First-principles data

## Sr(OH)2 (#62), lanthanum atom occupying a strontium lattice site (LaSr), at the allowed chemical potentials that minimize its formation energy
r²SCAN with HSE06 band edges results
remark: further charges may be stable
defect formation energy with EF halfway between the VBM and CBM: 0.02 eV

## Ba2BiAlTe5 (Cmc21)
HSE06 hybrid DFT results
computed band gap Eg: 1.78 eV

## Ti5B2Bi (#140)
r2SCAN meta-GGA results
average volume of titanium atoms by Bader partitioning: 11.7 Å³
average volume of boron atoms by Bader partitioning: 14.7 Å³
average volume of bismuth atoms by Bader partitioning: 33.1 Å³

## BaCaRh2Ge2 (barium calcium rhodium germanide) (#99)
r²SCAN+rVV10 results
stiffness matrix element C11: 128 GPa
stiffness matrix element C12: 46.5 GPa
stiffness matrix element C13: 24.9 GPa
stiffness matrix element C33: 26.2 GPa
stiffness matrix element C44: 23.9 GPa
stiffness matrix element C66: 70.2 GPa